Simulation summary

BaAgScSe3 (space group P21/m) by r²SCAN+rVV10 → 4d orbital population per Ag atom (occupied states) 9.8, occupied Ag 4d band centre relative to the VBM -4.16 eV, 5p orbital population per Ba atom (occupied states) 6.0, occupied Ba 5p band centre relative to the VBM -13.06 eV, 3d orbital population per Sc atom (occupied states) 1.6, 4p orbital population per Se atom (occupied states) 5.0
orthorhombic HfMnS₄Zn (space group Imma, orthorhombic) by r²SCAN → 3d orbital population per Zn atom (occupied states) 10, EF-referenced center of mass of the occupied Zn 3d partial DOS -7.39 eV, 3d orbital population per Mn atom (occupied states) 5.3, EF-referenced center of mass of the occupied Mn 3d partial DOS -2.98 eV, 5d orbital population per Hf atom (occupied states) 2.5, 3p orbital population per S atom (occupied states) 4.9
LaRhAl (space group Pnma) by r²SCAN → 3p orbital population per Al atom (occupied states) 2.0, EF-referenced center of mass of the occupied Al 3p partial DOS -2.57 eV
orthorhombic AlCa₂Zn (space group Amm2, orthorhombic) by r²SCAN → 3d orbital population per Zn atom (occupied states) 10, EF-referenced center of mass of the occupied Zn 3d partial DOS -7.15 eV, 3p orbital population per Al atom (occupied states) 3.4, EF-referenced center of mass of the occupied Al 3p partial DOS -1.48 eV
orthorhombic F₁₁NpPu₂ (space group Ibam, orthorhombic) by r²SCAN+U → 5f orbital population per Pu atom (occupied states) 4.8, EF-referenced center of mass of the occupied Pu 5f partial DOS -2.19 eV, 2p orbital population per F atom (occupied states) 5.5, EF-referenced center of mass of the occupied F 2p partial DOS -5.21 eV
Ti8CoAu3 (space group P4/mmm) by r²SCAN → 3d orbital population per Ti atom (occupied states) 2.9, EF-referenced center of mass of the occupied Ti 3d partial DOS -1.43 eV, 3d orbital population per Co atom (occupied states) 7.8, EF-referenced center of mass of the occupied Co 3d partial DOS -2.43 eV, 5d orbital population per Au atom (occupied states) 9.6, EF-referenced center of mass of the occupied Au 5d partial DOS -5.37 eV
Rb3BiSc2Se6 (space group C2/m) by r²SCAN+rVV10 → 4p orbital population per Se atom (occupied states) 4.9, occupied Se 4p band centre relative to the VBM -1.72 eV
monoclinic InS₃Tl₃ (space group P2₁/m, monoclinic) by r²SCAN+rVV10 → 3p orbital population per S atom (occupied states) 4.6, occupied S 3p band centre relative to the VBM -2.25 eV
RuPt2Sn4 (space group R-3m) by r²SCAN → 5p orbital population per Sn atom (occupied states) 2.4, EF-referenced center of mass of the occupied Sn 5p partial DOS -3.65 eV
rhombohedral Ca₃LiO₆Ru (space group R3̄c, rhombohedral) by r²SCAN → 4d orbital population per Ru atom (occupied states) 5.6, occupied Ru 4d band centre relative to the VBM -4.20 eV, 2p orbital population per O atom (occupied states) 5.2, occupied O 2p band centre relative to the VBM -2.44 eV
ScZrMoO6 (space group P42nm) by r²SCAN+U → 3d orbital population per Sc atom (occupied states) 1.1, occupied Sc 3d band centre relative to the VBM -3.74 eV, 4d orbital population per Zr atom (occupied states) 1.7, occupied Zr 4d band centre relative to the VBM -4.19 eV, 4d orbital population per Mo atom (occupied states) 3.4, occupied Mo 4d band centre relative to the VBM -4.40 eV
AcCuPuO6 (space group C2) by r²SCAN+U → 6d orbital population per Pu atom (occupied states) 1.6, occupied Pu 6d band centre relative to the VBM -3.75 eV, 5f orbital population per Pu atom (occupied states) 4.7, occupied Pu 5f band centre relative to the VBM -1.99 eV, 2p orbital population per O atom (occupied states) 4.6, occupied O 2p band centre relative to the VBM -2.44 eV